{"compound": "CaRuN", "space_group": "P42/mmc", "method": "DFT (LDA)", "energy of formation [eV/atom]": -0.66}
{"compound": "tetragonal Ca1 Cr2 O8 Sr1", "space_group": "I-4m2", "method": "DFT-r2SCAN", "energy of formation [eV/atom]": -2.52}
{"compound": "triclinic Cu2 Hg1 S2 Se2 Sn1", "space_group": "P1", "method": "DFT (LDA)", "remark": "doubtful: it includes the strain energy of another functional's geometry", "energy of formation [eV/atom]": -0.31}
{"compound": "monoclinic Eu1 Ge2 K1 O6", "space_group": "C2/c", "method": "DFT-r2SCAN", "energy of formation [eV/atom]": -2.27}
{"compound": "GdPaO4", "space_group": "P4/mmm", "method": "DFT-r2SCAN", "energy of formation [eV/atom]": -3.96}
{"compound": "Y3ScO6", "space_group": "R-3", "method": "DFT-r2SCAN", "energy of formation [eV/atom]": -3.87}
{"compound": "NiHf2O6", "space_group": "I4/mmm", "method": "r2SCAN+U", "energy of formation [eV/atom]": -2.50}
{"compound": "monoclinic Ba1 O6 V1 W1", "space_group": "C2", "method": "r2SCAN+U", "energy of formation [eV/atom]": -2.65}
{"compound": "monoclinic Ga2 Nb1 O5", "space_group": "Cc", "method": "DFT-r2SCAN", "energy of formation [eV/atom]": -2.34}
{"compound": "monoclinic Fr2 Te3 U1", "space_group": "C2/m", "method": "r2SCAN+rVV10", "energy of formation [eV/atom]": -1.15}
{"compound": "monoclinic Fe2 S3", "space_group": "Cc", "method": "DFT-r2SCAN", "energy of formation [eV/atom]": -0.47}
{"compound": "tetragonal In3 Sb1 Te2", "space_group": "I4/mmm", "method": "DFT-r2SCAN", "energy of formation [eV/atom]": -0.31}